Computed values

When trigonal BiF3 (bismuth trifluoride) [P321, trigonal] (spin polarization neglected) is calculated with r2SCAN0, the calculated E_g (direct) is 7.97 eV and the density is 8.73 g cm⁻³. When BiF3 (phase not stated) is measured, the density is 8.3 g/cm³.

When rhombohedral HfTeCl2 [R3m, rhombohedral] is calculated with HSE06, the lowest optical-branch frequency at the BZ center (negative for an imaginary mode) is 90.78 cm-1.

We ran r2SCAN+U on monoclinic Be3Fe4Si3O12Se [P2, monoclinic] and found that its C46 is -3.7 GPa.

When monoclinic RbNa3Zn2Sn2 [Pm, monoclinic] is calculated with r2SCAN, the energy above the convex hull is 60 meV atom⁻¹, the atomization energy per atom is 1.86 eV/atom, the density is 3.62 g cm⁻³ and the E_form (SOC) is -0.182 eV/atom.

We ran BEEF-vdW on orthorhombic Sc6IrCo5 [Cmmm, orthorhombic] and found that its calculated band-gap energy is 0.00 eV.

When tetragonal Nb2Pt [I4/mcm, tetragonal] is calculated with SevenNet-0 (machine-learned potential), the volume per atom is 17.7 A^3/atom.

We ran PBEsol on MnSn2 [I4/mcm] and found that its electronic DOS in a window of about ±0.4 eV centered on the Fermi energy is 0.616 states/eV per atom, its spin polarization near E_F is -25.13 % and its largest on-site spin moment is 2.260 Bohr magnetons. Experiment gives MnSn2 (I4/mcm) an ordered moment of 2.33 μB (for Mn).

When monoclinic Li3Tb2YSe6 [C2/m, monoclinic] is calculated with r2SCAN, the zz component of the Y electric-field-gradient tensor in its principal axis system is 0.40 ×10²¹ V/m² and the quadrupole asymmetry parameter for yttrium is 0.04.

When monoclinic Ca8RhAu2 [C2/m, monoclinic] is calculated with r2SCAN, the resistivity–mean free path product along the worst axis is 25.2 ×10⁻¹⁶ Ω m².

We ran r2SCAN on trigonal Cs3Cd2PaO6 [P-3m1, trigonal] and found that its energy above the convex hull is 76 meV atom⁻¹, its atomization energy per atom is 4.34 eV/atom, its density is 5.49 g cm⁻³ and its E_form (SOC) is -2.049 eV/atom.

When electron carriers in hexagonal LaPdAs [P6_3/mmc, hexagonal] is calculated with r2SCAN+SOC (remark: The undoped crystal's own electrons and holes change the coefficient by 10 μV/K or more up to 10²¹ per cm³ at 300 K, up to 10²¹ at 600 K and up to 10²¹ at 900 K, and the second set's often at heavier doping and lower temperature too. Those values, of which some even have their sign reversed, hang on the overlap, and on giving electrons and holes the same relaxation time. r2SCAN can close a real gap. HSE06 gives these bands no gap), the S (300 K, doping 1e+19 cm⁻³) is -9 μV/K, the S (300 K, doping 1e+20 cm⁻³) is -16 μV/K and the S (300 K, doping 1e+21 cm⁻³) is -44 μV/K.

We ran r2SCAN+rVV10 on LiPbSmCl6 [P-31c] and found that its Li–Cl nearest-neighbor distance is 2.57 Å, its Sm–Cl nearest-neighbor distance is 2.70 Å and its Pb–Cl nearest-neighbor distance is 2.89 Å.